Simulation summary

## amorphous Zr-doped La2O3 (10 cation % Zr)
r²SCAN+rVV10 results
remark: a learned potential made the glass
harmonic heat capacity (100 K): 0.177 J/(g K)
harmonic heat capacity (150 K): 0.247 J/(g K)
harmonic heat capacity (200 K): 0.293 J/(g K)
harmonic heat capacity (250 K): 0.323 J/(g K)
harmonic heat capacity (300 K): 0.342 J/(g K)
harmonic heat capacity (400 K): 0.365 J/(g K)

## Cl3Si (R-3, no. 148), pressure: 0.5 GPa
HSEsol results
onset of strong absorption (10 per μm): 6.433 eV
reflectance at 589 nm: 7.336 %
refractive index at 589 nm: 1.743
extinction coefficient at 589 nm: 0.000
refractive index at 193 nm: 2.406
extinction coefficient at 193 nm: 0.123